Calculated properties

formula; space group; method; result
Hg2SnGeAs2P2; C2; DFT (r2SCAN); "conventional cell volume 405.8 Å³; number of formula units Z 2; volume per atom 25.36 Å³"
WP; P6̄m2; DFT-PBE; "volume of the unit cell 29.31 Å³; number of formula units Z 1; volume per atom 14.66 Å³"
Ag₂HgGeS₂Te₂; C2; DFT-PBEsol; unit cell volume (Z = 2) 420.0 Å³
Mg₂Ti₃In; Amm2; DFT-PBEsol; "cell volume V 224.5 Å³; number of atoms in the cell 12"
Au3Cl2Br; Immm; DFT-PBE; unit cell volume (Z = 2) 324.7 Å³
K₂Na₂ThSe₄; C2/m; r2SCAN+rVV10; "conventional cell volume 593.6 Å³; number of formula units Z 2"
Co₂SSe; P6̄m2; DFT-PBEsol; "unit cell volume 51.97 Å³; number of formula units Z 1; volume per atom 12.99 Å³"
Li₂BAsO₄; Cc; DFT (r2SCAN); cell volume V (32 atoms) 448.6 Å³
ScGa₂BN₄; P3m1; r2SCAN+SOC; "unit-cell volume 86.61 Å³; number of formula units Z 1"
LaCu₃; R3̄m; PET-OMat-S (machine-learned potential); unit cell volume (hexagonal axes, 12 atoms) 225.4 Å³
Mn₃Cr₂O₈; C2/m; DFT (r2SCAN); "unit cell volume 270.4 Å³; number of formula units Z 2; volume per atom 10.40 Å³"
Mg₄MnTe₄Se; I4̄; r2SCAN+rVV10; unit-cell volume (Z = 2) 627.4 Å³